Simulation summary

| crystal | symmetry | system | functional | resistivity due to electron-phonon scattering at 300 K [uOhm cm] | electron MFP at 300 K (r²SCAN, incl. SOC correction if any) [nm] |
|---|---|---|---|---|---|
| B6 Nb1 V2 | P6/mmm | spin-orbit: if heavy | phonons alone in r2SCAN, at 300 K | 10.61 | 7.9 |